Simulation summary

Calculations on BaIrAl4 (space group Pmma) with r²SCAN yield an unscreened free-carrier plasma energy ħω_p of 3.48 eV, a minimum Drude plasma frequency over polarization directions of 2.99 eV, an energy of the lowest-lying plasmon of 12.82 eV, a solar-weighted absorptance of an optically thick sample of 49 %, a VLT (10 nm film) of 25 % and a spectral width of the indefinite-permittivity range of 0.00 eV.
With r²SCAN, we obtain for tetragonal NbVPt2 (space group No. 123) an unscreened free-carrier plasma energy ħω_p of 5.90 eV, a minimum Drude plasma frequency over polarization directions of 5.74 eV, an energy of the lowest-lying plasmon of 13.20 eV, a −Re(ε)/Im(ε) at a wavelength of 633 nm of 0.14, a solar-weighted absorptance of an optically thick sample of 37 % and a VLT (10 nm film) of 15 %.
Calculations on orthorhombic Pd6Zn5Al (space group No. 71) with r²SCAN yield an unscreened free-carrier plasma energy ħω_p of 7.12 eV, a minimum Drude plasma frequency over polarization directions of 5.90 eV, a −Re(ε)/Im(ε) at a wavelength of 633 nm of 0.87, a solar-weighted absorptance of an optically thick sample of 31 %, a VLT (10 nm film) of 43 % and a spectral width of the indefinite-permittivity range of 0.00 eV.
Calculations on Sc6SbP2Se3 (space group C2/m) with r²SCAN yield an unscreened free-carrier plasma energy ħω_p of 3.04 eV, a minimum Drude plasma frequency over polarization directions of 2.36 eV, an energy of the lowest-lying plasmon of 17.69 eV, a solar-weighted absorptance of an optically thick sample of 59 %, a VLT (10 nm film) of 49 % and a spectral width of the indefinite-permittivity range of 0.00 eV.
Calculations on tetragonal Ta4NiGe (space group No. 124) with r²SCAN yield an unscreened free-carrier plasma energy ħω_p of 2.52 eV, a minimum Drude plasma frequency over polarization directions of 2.04 eV, an energy of the lowest-lying plasmon of 19.75 eV, a solar-weighted absorptance of an optically thick sample of 44 %, a VLT (10 nm film) of 18 % and a spectral width of the indefinite-permittivity range of 0.00 eV.
Calculations on hexagonal Zr9Mo4Ru (space group No. 194) with r²SCAN yield an unscreened free-carrier plasma energy ħω_p of 2.27 eV, a minimum Drude plasma frequency over polarization directions of 2.19 eV, an energy of the lowest-lying plasmon of 10.56 eV, a −Re(ε)/Im(ε) at a wavelength of 633 nm of 0.17, a solar-weighted absorptance of an optically thick sample of 36 % and a VLT (10 nm film) of 16 %.
Calculations on hexagonal Ca3IrGa3Ge2 (space group No. 189) with r²SCAN yield an unscreened free-carrier plasma energy ħω_p of 3.74 eV, a minimum Drude plasma frequency over polarization directions of 3.01 eV, an energy of the lowest-lying plasmon of 14.20 eV, a solar-weighted absorptance of an optically thick sample of 49 %, a VLT (10 nm film) of 21 % and a spectral width of the indefinite-permittivity range of 0.00 eV.
Calculations on monoclinic Zr2ZnAl2 (space group No. 12) with r²SCAN yield an unscreened free-carrier plasma energy ħω_p of 2.74 eV, a minimum Drude plasma frequency over polarization directions of 2.25 eV, an energy of the lowest-lying plasmon of 15.52 eV, a solar-weighted absorptance of an optically thick sample of 47 %, a VLT (10 nm film) of 29 % and a spectral width of the indefinite-permittivity range of 0.00 eV.
With r²SCAN, we obtain for orthorhombic BaCaGa2 (space group No. 62) an unscreened free-carrier plasma energy ħω_p of 1.27 eV, a minimum Drude plasma frequency over polarization directions of 1.08 eV, an energy of the lowest-lying plasmon of 10.56 eV, a solar-weighted absorptance of an optically thick sample of 51 %, a VLT (10 nm film) of 27 % and a spectral width of the indefinite-permittivity range of 0.00 eV.
With r²SCAN, we obtain for La4B3C4 (space group P2/m) an unscreened free-carrier plasma energy ħω_p of 2.41 eV, a minimum Drude plasma frequency over polarization directions of 2.01 eV, an energy of the lowest-lying plasmon of 12.09 eV, a solar-weighted absorptance of an optically thick sample of 63 %, a VLT (10 nm film) of 53 % and a spectral width of the indefinite-permittivity range of 0.00 eV.
Calculations on Zr2Pt2In (space group P42/mnm) with r²SCAN yield an unscreened free-carrier plasma energy ħω_p of 3.32 eV, a minimum Drude plasma frequency over polarization directions of 2.47 eV, an energy of the lowest-lying plasmon of 13.22 eV, a solar-weighted absorptance of an optically thick sample of 43 %, a VLT (10 nm film) of 21 % and a spectral width of the indefinite-permittivity range of 0.00 eV.
Calculations on orthorhombic Sr2IrGe (space group No. 38) with r²SCAN yield an unscreened free-carrier plasma energy ħω_p of 3.45 eV, a minimum Drude plasma frequency over polarization directions of 1.66 eV, an energy of the lowest-lying plasmon of 6.98 eV, a −Re(ε)/Im(ε) at a wavelength of 633 nm of 0.19 and a solar-weighted absorptance of an optically thick sample of 51 %.
With r²SCAN, we obtain for hexagonal LaIr3Al2 (space group No. 191) an unscreened free-carrier plasma energy ħω_p of 5.49 eV, a minimum Drude plasma frequency over polarization directions of 3.41 eV, an energy of the lowest-lying plasmon of 16.33 eV, a −Re(ε)/Im(ε) at a wavelength of 633 nm of 0.32, a solar-weighted absorptance of an optically thick sample of 36 % and a VLT (10 nm film) of 30 %.
Calculations on tetragonal Zr4PdGa (space group No. 97) with r²SCAN yield an unscreened free-carrier plasma energy ħω_p of 2.77 eV, a minimum Drude plasma frequency over polarization directions of 2.15 eV, an energy of the lowest-lying plasmon of 15.95 eV, a −Re(ε)/Im(ε) at a wavelength of 633 nm of 0.42, a solar-weighted absorptance of an optically thick sample of 36 % and a VLT (10 nm film) of 27 %.
With r²SCAN, we obtain for Sr2Ag2Au (space group C2/m) an unscreened free-carrier plasma energy ħω_p of 3.45 eV, a minimum Drude plasma frequency over polarization directions of 3.06 eV, an energy of the lowest-lying plasmon of 7.67 eV, a −Re(ε)/Im(ε) at a wavelength of 633 nm of 0.44, a solar-weighted absorptance of an optically thick sample of 38 % and a VLT (10 nm film) of 37 %.
With r²SCAN, we obtain for tetragonal La5Ni2Te (space group No. 140) an unscreened free-carrier plasma energy ħω_p of 2.15 eV, a minimum Drude plasma frequency over polarization directions of 2.05 eV, an energy of the lowest-lying plasmon of 10.98 eV, a −Re(ε)/Im(ε) at a wavelength of 633 nm of 0.08, a solar-weighted absorptance of an optically thick sample of 41 % and a VLT (10 nm film) of 29 %.